Calculated properties

* EuSi6 (space group Cmcm, orthorhombic): r2SCAN meta-GGA Eu 5d projected DOS at the Fermi level (states/eV per Eu atom) 0.40, Eu 4f projected DOS at the Fermi level (states/eV per Eu atom) 0.17, Si 3p projected DOS at the Fermi level (states/eV per Si atom) 0.17
* Sr2AgZn3 (space group Fmmm, orthorhombic): r2SCAN meta-GGA Sr 4d projected DOS at the Fermi level (states/eV per Sr atom) 0.85, Ag 4d projected DOS at the Fermi level (states/eV per Ag atom) 0.037, Zn 3d projected DOS at the Fermi level (states/eV per Zn atom) 0.006
* La4Zn3Ge (space group P4/mmm, tetragonal): r2SCAN meta-GGA La 5d projected DOS at the Fermi level (states/eV per La atom) 1.26, La 4f projected DOS at the Fermi level (states/eV per La atom) 0.14, Zn 3d projected DOS at the Fermi level (states/eV per Zn atom) 0.016, Ge 4s projected DOS at the Fermi level (states/eV per Ge atom) 0.036, Ge 4p projected DOS at the Fermi level (states/eV per Ge atom) 0.50
* Sr2Rh2Sn (space group C2/c): r2SCAN meta-GGA Sr 4d projected DOS at the Fermi level (states/eV per Sr atom) 0.21, Rh 4d projected DOS at the Fermi level (states/eV per Rh atom) 0.53, Sn 5s projected DOS at the Fermi level (states/eV per Sn atom) 0.039, Sn 5p projected DOS at the Fermi level (states/eV per Sn atom) 0.50
* ScHfNi4Ga2 (space group P-6m2, hexagonal): r2SCAN meta-GGA Sc 3d projected DOS at the Fermi level (states/eV per Sc atom) 0.65, Hf 5d projected DOS at the Fermi level (states/eV per Hf atom) 0.74, Ni 3d projected DOS at the Fermi level (states/eV per Ni atom) 0.42, Ga 4s projected DOS at the Fermi level (states/eV per Ga atom) 0.025, Ga 4p projected DOS at the Fermi level (states/eV per Ga atom) 0.67
* W4B3 (space group C2/m, monoclinic): r2SCAN meta-GGA W 5d projected DOS at the Fermi level (states/eV per W atom) 0.68, B 2p projected DOS at the Fermi level (states/eV per B atom) 0.10
* MgHfAuIn (space group P4mm, tetragonal): r2SCAN meta-GGA Hf 5d projected DOS at the Fermi level (states/eV per Hf atom) 1.05, Au 5d projected DOS at the Fermi level (states/eV per Au atom) 0.11, In 5s projected DOS at the Fermi level (states/eV per In atom) 0.091, In 5p projected DOS at the Fermi level (states/eV per In atom) 0.25
* Li15Si4 (space group I-43d, cubic): r2SCAN meta-GGA Si 3p projected DOS at the Fermi level (states/eV per Si atom) 1.38